Formula; Symmetry; Functional; Result
Cl₉Cs₃Mn₂Sr; P-3m1; HSE06; sizes of the largest moments within atomic spheres (Mn) 4.48 μB
MnO₆RaSrW; F-43m; HSE06; sizes of the largest moments within atomic spheres (Mn) 4.25 μB
Br₆HgLi₂Mn; R3; HSE06; sizes of the largest moments within atomic spheres (Mn) 4.54 μB
Cu₂Fe₂O₁₃Sr₂Y₄; C2/c; HSE06; "sizes of the largest moments within atomic spheres (Fe) 3.75 μB; sizes of the largest moments within atomic spheres (Cu) 0.69 μB; sizes of the largest moments within atomic spheres (O) 0.21 μB"